Calculated properties

Compound & Space group & Theory & Net moment [μB/atom] \\
\hline
MgMoTeO6 & P21212, orthorhombic & PBE & 0.0 \\
ScVB4 & Cmmm, orthorhombic & r2SCAN & 0.0 \\
Ca3AlP3 & Pnma, orthorhombic & r2SCAN+rVV10 & 0.0 \\
Cs2Ni3S4 & Fmmm, orthorhombic & r2SCAN+rVV10 & 0.0 \\
NaAuS2 & Amm2, orthorhombic & r2SCAN & 0.0 \\
CsMnAu4Zn3 & Cm & r2SCAN & 0.5 \\
NaCa3Ag2P3 & Amm2, orthorhombic & r2SCAN & 0.0 \\
WPN3 & C2/c & r2SCAN & 0.0 \\